Computed values

1. LiScS2 [R-3m]: r²SCAN volume of the unit cell (hexagonal axes) 215.0 Å³, number of atoms in the cell 12
2. K2MnH9 [P-62m]: r²SCAN cell volume 393.5 Å³, number of atoms in the cell 36
3. PtAuGe3 [C2/m]: r²SCAN volume of the conventional unit cell 383.4 Å³, number of formula units Z 4, volume per atom 19.17 Å³
4. Ca5Bi2O2 [P4/mmm]: r²SCAN unit cell volume 216.7 Å³, number of formula units Z 1